Computed values

HSE06 predicts that magnesite (magnesium carbonate) in #167 has a unit cell volume (hexagonal axes, 30 atoms) of 280.8 Å³.
PET-OMat-S (machine-learned potential) predicts that HfZrTiPd2Ni2As4 in Pm has a cell volume of 184.8 Å³ and a number of atoms in the cell of 11.
PET-OMAD-S (machine-learned potential) gives CsCl-type rubidium bromide a unit-cell volume (2 atoms) of 67.59 Å³ and a volume per atom of 33.80 Å³.
r2SCAN gives CaMgPt in #189 a unit-cell volume (9 atoms) of 194.0 Å³ and a volume per atom of 21.56 Å³.